Simulation summary

crystal  space group  functional  remark  total magnetic moment [μB/formula unit]
SrMn4O8  C2/m  r2SCAN  -  0.00
LaAl4Si3  R-3m  PBEsol  -  0.00
GdPd2Cd6  R-3, #148  PBE  -  7.23
FeCo  Fd-3m, #227  r2SCAN  -  4.7
MnAu6Zn  C2/m, #12  r2SCAN  the magnetic order is undecided  4.34
Fe3Ni12Zn  Im-3m  r2SCAN  -  17.10
KLa2CuS4  Cmcm, #63  r2SCAN  -  0.00
LaFe2Ge  P6_3/mmc, #194  MGGAC  another spin order may be lower  4.22
Sr2RuH5  I4mm, #107  r2SCAN  -  0.94
Mn3Pb  Cmcm  LDA  -  4.39
antiperovskite Ni3InN  -  r2SCAN  -  0.00
Cs2CuNbTe4  C2, #5  r2SCAN  -  0.00